{"compound": "a-Ga2O3", "system": "vacant O site, averaged over sites, EF = E_VBM, relative to O2 molecules", "method": "HSE06 hybrid DFT", "remark": "this method failed its lab check; a learned potential made the glass", "formation energy E^f[X^q] at q = +2 [eV]": -2.51, "formation energy E^f[X^q] at q = +1 [eV]": 1.11, "formation energy E^f[X^q] at q = 0 [eV]": 3.57, "formation energy E^f[X^q] at q = -1 [eV]": 8.21, "formation energy E^f[X^q] at q = -2 [eV]": 12.11}
{"compound": "a-Nb2O5", "system": "interstitial Li, site-averaged, EF at the VBM, referenced to bcc Li", "method": "r2SCAN meta-GGA", "remark": "the same calculation in HSE06 failed its lab check; a learned potential made the glass", "formation energy E^f[X^q] at q = +1 [eV]": -4.83, "formation energy E^f[X^q] at q = 0 [eV]": -1.74}
{"compound": "amorphous HfSiO4", "system": "O vacancy, mean over sites, Fermi level at the valence band's top, against O2 molecules", "method": "HSE06 hybrid DFT", "remark": "this method failed its lab check; a learned potential made the glass", "formation energy E^f[X^q] at q = +2 [eV]": -1.65, "formation energy E^f[X^q] at q = +1 [eV]": 2.51, "formation energy E^f[X^q] at q = 0 [eV]": 5.40, "formation energy E^f[X^q] at q = -1 [eV]": 10.86, "formation energy E^f[X^q] at q = -2 [eV]": 16.23}